Calculations on Li2EuGeSeS3 (space group Cm) with r2SCAN yield a formation enthalpy of -1.38 eV per atom.

Calculations on FeB2 (space group Pmmn) with SevenNet-l3i5 (machine-learned potential) (remark: doubtful: it relaxed to a cell whose proportions differ from the given one's by over 8%) yield a formation enthalpy of -0.32 eV per atom.